silicon carbide (R-3m) by PBE -> total magnetic moment 0.00 μB per formula unit
BaSr₅Ga₄ (C2/m) by r²SCAN -> total magnetic moment 0.67 μB per formula unit
Cu₃Pt₃Se₈ (R-3m) by r²SCAN -> total magnetic moment 0.00 μB per formula unit
Ni₁₀SnGe (C2/m) by r²SCAN (remark: doubtful: the cells may be in different spin or electronic states, so their differences needn't come from the stated change; another spin order may be lower) -> total magnetic moment 4.35 μB per formula unit